Formula & Space group & Case & Method & Remark & Formation energy from the elements [eV atom⁻¹] & experiment \\
\hline
Tl$_{2}$Mn$_{3}$Cl$_{8}$ & C2/m & - & r²SCAN+U+rVV10 & - & -1.5 & - \\
TiSiC$_{2}$ & R3m & - & SevenNet-l3i5 (machine-learned potential) & - & -0.2 & - \\
Pb₂SnSTeSe & Imm2, orthorhombic & - & MACE-MPA-0 (machine-learned potential) & - & -0.4 & - \\
VZnCd$_{2}$ & P4/mmm & - & LDA & doubtful: it includes the strain energy of another functional's geometry & 0.2 & - \\
VNi & P4/mmm & - & HSE06 & - & -0.1 & - \\
ZrPtSn & F-43m & - & r2SCAN & - & -1.2 & - \\
KAuTe$_{2}$ & P4/mbm & - & r²SCAN+rVV10 & - & -0.6 & - \\
BaCa$_{3}$SbTe$_{2}$Cl & Immm & - & mBEEF & - & -1.8 & - \\
MnP-type PdGe & Pnma & - & r2SCAN & - & -0.4 & - \\
Mg$_{2}$ZrCu$_{4}$Ge & P4/mmm & - & SOGGA & - & 0.0 & - \\
K$_{3}$PaTe$_{4}$ & Cmmm & - & r²SCAN+rVV10 & - & -1.2 & - \\
B1 rubidium hydride & - & - & LAK & - & -0.3 & formation enthalpy -52.3 kJ/mol (single crystal, 298 K) \\
Ba$_{2}$CdAsP & Cmc2$_{1}$ & - & r²SCAN+rVV10 & - & -1.1 & - \\
Ag$_{2}$B$_{2}$S$_{3}$Se & P1 & P1-ordered, unlike-pair fraction 40% & r2SCAN & - & -0.3 & - \\
La2SiCl2 & R-3m & - & r²SCAN+rVV10 & - & -1.9 & - \\
NaBaLaBr6 & P-31c & - & r²SCAN+rVV10 & - & -2.2 & - \\
La$_{2}$YO$_{3}$ & P-3m1 & - & r2SCAN & - & -3.1 & - \\
InAs$_{3}$ & R-3m & - & r2SCAN & - & -0.1 & - \\
Hf2SnSe6 & R-3 & - & HSE06+D3(BJ) & - & -1.1 & - \\
Ta$_{2}$Pb$_{2}$CGe$_{3}$ & Pmm2 & - & MACE-MPA-0 (machine-learned potential) & - & 0.5 & - \\
GeSi$_{8}$C & R3m & - & LDA & doubtful: it includes the strain energy of another functional's geometry & 0.2 & - \\
Rh$_{5}$Zn$_{4}$Si & P4/mmm & - & N12 & doubtful: it includes the strain energy of another functional's geometry & -0.6 & - \\
Co$_{2}$Zn$_{2}$SnGe & Cm & 2:2 superlattice & r2SCAN & - & 0.0 & - \\
Ba$_{16}$CeHf$_{7}$O$_{32}$ & P4/mmm & - & PBE0 & - & -3.2 & - \\
trimagnesium diantimonide (Mg$_{3}$Sb$_{2}$) & Fdd2 & - & r²SCAN+rVV10 & - & -0.4 & Mg3Sb2 (hexagonal, P-3m1): formation enthalpy -300 kJ/mol (298 K) \\
Hg$_{3}$AsSe$_{4}$I & P6$_{3}$mc & - & r²SCAN+rVV10 & - & -0.3 & - \\
CuSc$_{2}$O$_{3}$(TeO$_{3}$) & Pca2$_{1}$ & - & r²SCAN+rVV10 & - & -2.4 & - \\
CaFe$_{2}$SiC & Cmcm & - & r2SCAN & - & -0.2 & - \\
Mo2WGa3O12 & C2/m & - & LDA & doubtful: it includes the strain energy of another functional's geometry & -2.3 & - \\
BiMoN3 & Ama2 & - & WC & - & -0.2 & - \\
WAsO4 & Pmm2 & - & r²SCAN+rVV10 & - & -1.8 & - \\
SrNiPdSi & R3m & - & PBEsol & - & -0.6 & - \\